Simulation summary

Q: What does HSE06 give for Rb2Zn2SnTe4 (C2/m)?
A: The calculated electronic band gap is 0.99 eV.

Q: What does HSE06 give for CRu$_6$Ta$_2$ (Fm$\bar{3}$m)?
A: The calculated electronic band gap is 0.00 eV.

Q: What does HSE06 give for trihafnium tetranitride (R$\bar{3}$m)?
A: The calculated electronic band gap is 2.02 eV.
In experiments on Hf3N4 (cubic Th3P4 type, I-43d), the band gap is 1.8 eV (nearly direct; spectroscopy combined with theory, soft X-ray spectroscopy).

Task: estimate the HSE06 result for AuRbTe (Pmma).
Answer: calculated electronic band gap 1.52 eV